Simulation summary

monoclinic Co3Ni7 (C2/m)
functional: r²SCAN
volume per atom: 10.6 Å³ per atom

TiNiZn2 (F-43m)
functional: r²SCAN
shear modulus μ: 53.9 GPa
Young's modulus: 144 GPa
Poisson's ratio: 0.34
density: 7.51 g/cc
bulk modulus B: 148 GPa
A_U: 3.3

Ag2HgBr2I2 (P1), +1.5% biaxial strain in the (010) plane
functional: GFN1-xTB (tight binding)
theoretical band gap: 3.16 eV

tetragonal ThRuOsGe2 (I-4m2)
functional: r²SCAN
Fermi-level density of states g(E_F) in the presence of SOC: 0.47 per eV per atom

cubic Gd2RuCd (Fm-3m)
functional: r²SCAN
shear modulus μ: 22 GPa
Young's modulus: 61 GPa

monoclinic C6H4Cl2MnN2 (P2_1/c)
functional: r²SCAN+rVV10
effective mass of conduction electrons along a direction inclined 2° to the reciprocal lattice vector a*: 1.6 m₀
electron effective mass in a direction tilted 2 degrees from the c axis: 2.9 m₀
electron effective mass along the b axis: 6.7 m₀

tetragonal BaRuRhGe2 (I-4m2)
functional: r²SCAN
unscreened Drude plasma energy: 3.49 eV
unscreened plasma energy (minimum over polarisation directions): 3.01 eV
lowest plasmon frequency: 12.35 eV
fraction of incident sunlight absorbed by an opaque specimen: 53 %
visible light transmittance of a 10 nm film: 31 %
width of the hyperbolic frequency range: 0.00 eV

orthorhombic SrCaZnSi3 (Fmmm)
functional: r²SCAN
Sr 4d partial density of states at the Fermi level per eV per Sr atom: 0.75
Ca 3d partial density of states at the Fermi level per eV per Ca atom: 0.47
Zn 3d partial density of states at the Fermi level per eV per Zn atom: 0.012
Si 3p partial density of states at the Fermi level per eV per Si atom: 0.21

orthorhombic MnPt2Zn (Pmmm)
functional: r²SCAN
formation energy from the elements: -0.70 eV atom⁻¹

GeSb2Te4 (R3m)
functional: HSE06 + spin-orbit coupling
conductivity-to-relaxation-time ratio (undoped, a direction, 300 K): 3.5 ×10¹⁸ per Ω m s
conductivity-to-relaxation-time ratio (undoped, a direction, 600 K): 5.8 ×10¹⁸ per Ω m s
conductivity-to-relaxation-time ratio (undoped, a direction, 900 K): 8.2 ×10¹⁸ per Ω m s
undoped electrical conductivity over relaxation time along the c axis at 300 K: 1.5 ×10¹⁸ per Ω m s
undoped electrical conductivity over relaxation time along the c axis at 600 K: 2.1 ×10¹⁸ per Ω m s
undoped electrical conductivity over relaxation time along the c axis at 900 K: 2.8 ×10¹⁸ per Ω m s

tetragonal CsAuC2 (P4/mmm)
functional: GGA-PBEsol
formation energy from the elements: 0.26 eV atom⁻¹

tetragonal LaFe2B2 (I4/mmm)
functional: r²SCAN
L* (CIELAB colour): 72
CIE a*: -1
CIELAB b*: -2
CIELAB chroma: 3

LaAg2GaS4 (I-4)
functional: HSE12s
volume per atom: 25.5 Å³ per atom

rhombohedral Np2H4S (R-3m)
functional: r²SCAN
Np spin moment magnitude (with SOC): 3.01 μ_B

Ca(100) contact on WO3(001)
functional: r²SCAN+rVV10 with HSE06 band edges
remark: this method failed a lab check: a barrier's change between two metals on one substrate
E_c − E_F at the interface: -0.920 eV
E_F − E_v at the interface: 2.58 eV

cubic TaWCrMn (F-43m)
functional: r²SCAN
remark: metallic, and in good metals electrons carry most of the heat
ratio of bulk to shear moduli (K/G): 2.09
longitudinal sound velocity: 5.65 km/s
transverse sound velocity: 3.06 km/s
v_m: 3.41 km/s
θ_D: 423 K
minimum lattice thermal conductivity: 1.1 W m-1 K-1